Calculated properties

Formula, Space group, System, Method, Remark, Result
NiFe5, P4/mmm, uniaxial [001] strain of -1.5%, PBEsol, not the ground state, electronic density of states near the Fermi level (within about 0.2 eV) 0.986 states/eV per atom; spin polarization near the Fermi level 16.69 %; highest spin magnetic moment among all atomic sites 2.358 μ_B; energy difference ΔE with respect to the unstrained lattice 2.036 meV atom⁻¹; applied uniaxial stress (σ > 0 for tension) -3.682 GPa
Sn2AuNi3Sb, Cm, "biaxial ε_∥ = +1%, (001) plane", r2SCAN, -, electronic density of states near the Fermi level (within about 0.2 eV) 0.454 states/eV per atom; energy difference ΔE with respect to the unstrained lattice 1.773 meV atom⁻¹; average in-plane stress (tensile positive) 1.622 GPa
NiIrTa, Imm2, -, PBEsol, -, electronic density of states near the Fermi level (within about 0.2 eV) 0.662 states/eV per atom; mean magnitude of the group velocity on the Fermi surface 3.117 10⁵ m/s; G_Hill 87.96 GPa; E_VRH 238.3 GPa; direction-averaged ω_p 3.915 eV; ρ_0λ averaged over transport directions 13.52 10⁻¹⁶ Ω m²
Al3Ir2Ca2(100) surface, C2/m, slab thickness = 9.4 Å, r2SCAN, -, electronic density of states near the Fermi level (within about 0.2 eV) 0.558 states/eV per atom